Computed values

crystal  symmetry  system  functional  remark  result
Sr2TcO4  I4/mmm  -  r²SCAN  -  E(VB) − E(VB−1) in the spin channel of the valence-band maximum 0.41 eV
MnGe4S5  I4  spins antiparallel between neighbouring (101) planes  HSE06  -  magnetic moment 0.00 Bohr magnetons per atom
a-Al–N (50 at.% Al and 50 at.% N)  -  C atom occupying a N site, arithmetic mean over sites  HSE06  this method failed its lab check in oxides; a learned potential made the glass  (2+/0) level relative to the valence band maximum 1.07 eV; (2+/0) level's depth below the conduction band minimum 2.45 eV; (+/−) level relative to the valence band maximum 1.42 eV; (+/−) level's depth below the conduction band minimum 2.10 eV
InAs2Se6  C2/c  -  r²SCAN+rVV10  -  d_NN(Se–Se) 2.27 Å; distance between the nearest arsenic and selenium atoms 2.37 Å; distance between the nearest indium and selenium atoms 2.60 Å
a-Ti–O (33.3 at.% Ti and 66.7 at.% O)  -  Tl atom occupying a Ti site, arithmetic mean over sites  HSE06  this method failed its lab check; a learned potential made the glass  (0/−) level relative to the valence band maximum 1.15 eV; (0/−) level's depth below the conduction band minimum 3.09 eV; (−/2−) level relative to the valence band maximum 3.41 eV; (−/2−) level's depth below the conduction band minimum 0.83 eV; (2−/3−) level relative to the valence band maximum 2.33 eV; (2−/3−) level's depth below the conduction band minimum 1.91 eV
Ba2SrRuO6  I4/m  (001) plane strained biaxially by -1%  HSE06  not the ground state  largest local magnetic moment (spin contribution) 1.168 μB; E_strained − E_unstrained 2.033 meV atom⁻¹; direction-averaged in-plane stress σ_ip (positive for tension) -2.128 GPa
CaAg2GaF8  P2/m  -  r²SCAN  -  c_v at 298 K 0.549 J g⁻¹ K⁻¹
Sr2B2S5  P1  -  HSE06  -  high-frequency dielectric constant 3.83; refractive index n 1.96; birefringence magnitude 0.304; below-gap reflectance 0.105; electronic polarisability 25.8 Å³ per formula unit
Ti4WIr3  I4/mmm  -  PBEsol  -  calculated energy gap 0.00 eV
(H3O)2(N2O5)(NO3)2  C2  -  r²SCAN+rVV10  -  magnetic moment 0.00 Bohr magnetons per atom
YMgAg2  Fm-3m  -  r²SCAN  -  mean Y Bader volume 16.0 Å³; mean Mg Bader volume 7.3 Å³; mean Ag Bader volume 30.5 Å³
SnBSe3  P1  -  r²SCAN+rVV10 and r²SCAN  -  strongest infrared line wavenumber 544 cm⁻¹; intensity of the strongest infrared line 148 km/mol; total infrared absorption intensity 1114 km/mol; highest longitudinal-optic (LO) polar mode frequency 649 cm⁻¹
PaAsS4  C2  -  r²SCAN+rVV10  -  mean atomic volume 25.3 Å³/atom
Ni(O2)F  C2221  -  r²SCAN  -  T_C 334 K; magnetic ordering temperature in the mean-field approximation 458 K; asymptotic Curie temperature 458 K; energy span of the magnon dispersion 465 meV
MgZr3N4  I4/mmm  (101) slab, ZrN termination above ZrN and ZrN  r²SCAN  -  WF 2.29 eV
CaZn(CO3)2  R-3  -  r²SCAN  -  bulk elastic modulus 106 GPa